DFT results

Q: What does r2SCAN+rVV10 with HSE06 band edges give for Br(S) in trigonal RhSF in #156?
A: The unpaired electrons (charge +1) is 0.00, the unpaired electrons (charge 0) is 1 and the unpaired electrons (charge -1) is 2.

Q: What does hybrid DFT (HSE06) give for triclinic Zn₉Al₂Ga in #2?
A: The density of states within about 0.4 eV of the Fermi level is 0.250 states/eV per atom and the energy of mixing from Zn3Al and Zn3Ga in the C2/m structure is 0.134 meV/atom.

Q: What does DFT-LDA give for tetragonal PoGa₂S₄ in #87?
A: The lowest optical phonon at the zone centre (negative if imaginary) is 96.39 cm⁻¹.

Task: estimate the r2SCAN+U result for orthorhombic Ba₄NiSbO₈ in #65.
Answer: electron mass (along c) 3.9 m_e, electron mass (along a) 4.3 m_e and electron mass (along b) 9.3 m_e